Ca2MnO4 (Pbam)
functional: r²SCAN+U
m*_h,b: 1.6 mₑ
hole effective mass along c: 4.1 mₑ
hole effective mass along a: 5.1 mₑ

Ag5(PO4)Se (P4/nmm), valence-band holes
functional: r²SCAN + spin-orbit coupling
remark: The undoped crystal's own electrons and holes change the coefficient by 10 μV/K or more up to 10¹⁸ per cm³ at 600 K and up to 10¹⁹ at 900 K, and the second set's often at heavier doping and lower temperature too. Those values hang on the gap, and on giving electrons and holes the same relaxation time. r2SCAN usually makes a gap too narrow. HSE06 gives these bands a gap of 1.34 eV
thermopower at 600 K for a doping level of 1e+18 cm⁻³: 611 μV/K
thermopower at 600 K for a doping level of 1e+19 cm⁻³: 470 μV/K
thermopower at 600 K for a doping level of 1e+20 cm⁻³: 277 μV/K
thermopower at 600 K for a doping level of 1e+21 cm⁻³: 110 μV/K

YAgSnS4 (Imma)
functional: DFT-r2SCAN
average ħω_LO: 34 meV

Pd2B on InAlAs2(001)
functional: DFT-r2SCAN
interfacial energy σ: 0.48 J/m^2

Ba3MgRu2O9 (P-3m1)
functional: DFT-r2SCAN
frequency of the highest phonon mode: 744 cm-1
average phonon frequency: 316 cm-1
θ_D (from mean phonon frequency): 606 K
largest frequency gap in the phonon band structure: 24 cm-1
zero-point vibrational energy: 58.8 meV/atom
specific heat at constant volume at 298 K: 0.385 J/(g K)

Ir (111)/rhombohedral Al2O3 (0001)
functional: r²SCAN+rVV10
shortest distance across the interface: 2.46 angstrom
interfacial dipole energy: 1.81 eV

C11H11NO5Zn (P2_1)
functional: r²SCAN+rVV10
electron band mass: 19.00 mₑ

Al8Sn (I4/mmm)
functional: DFT-PBEsol
density of states within about 0.2 eV of the Fermi energy: 0.408 states/eV per atom

Ba3YIn2O6 (P-3m1)
functional: DFT-r2SCAN
T_vis of a 10 nm film: 89 %
hyperbolic window width: 0.47 eV
mean imaginary dielectric constant ε₂ due to interband transitions at wavelengths of 800 to 2500 nm: 0.95

Zr3Cu4Ge2 (P-62m), (10-10) surface, top layer Zr, then Ge
functional: DFT-r2SCAN
perpendicular relaxation of the outermost zirconium atoms away from the slab's central plane: -0.18 angstrom

film of RhPb on SiGe (001)
functional: DFT-r2SCAN
interfacial energy σ: -1.01 J/m^2

Nb2Ni12P7 (P-6)
functional: DFT-r2SCAN
distance between the nearest nickel and phosphorus atoms: 2.15 angstrom
distance between the nearest niobium and phosphorus atoms: 2.66 angstrom

Ta5Si3B (P6_3/mcm)
functional: DFT-r2SCAN
ΔH_f: -0.68 eV/atom

Ca2Bi2TeSe3Br2 (Cm)
functional: DFT-r2SCAN
electron band mass: 0.30 mₑ

Ba3AgRu2O9 (P-3m1)
functional: DFT-r2SCAN
Ag-4d N(E_F) per eV per Ag atom: 0.54
Ba-5d N(E_F) per eV per Ba atom: 0.069
Ru-4d N(E_F) per eV per Ru atom: 1.27
O-2p N(E_F) per eV per O atom: 0.44

BaCa4Mg5 (P4/mmm)
functional: DFT-r2SCAN
hyperbolic window width: 0.00 eV
mean imaginary dielectric constant ε₂ due to interband transitions at wavelengths of 800 to 2500 nm: 17